| Compound | Space group | System | Method | Calculated Eg [eV] |
|---|---|---|---|---|
| tetragonal Mg6MnFeO8 | P4/mmm | - | hybrid DFT (HSE06) | 2.86 |
| Ti0.05Zr0.95O2 | P2_1/c | random alloy | hybrid DFT (HSE06) | 4.63 |
| Sr2MgNiSn6 | P-3m1 | - | DFT (r2SCAN) | 0.00 |
| monoclinic KB5O7(OH)2·H2O | P2_1/c | - | r2SCAN+rVV10 | 6.84 |